Q: What does DFT-LDA give for Hf6NiSe2 [P31m]?
A: The DOS near EF (about ±0.4 eV) is 0.636 states/eV per atom.

Task: estimate the HSE06 hybrid DFT result for the CdC10N2H8I2 (010) surface [Cmmm] (H2I termination above 2 H, from the bulk band edges).
Answer: surface ionization potential 5.73 eV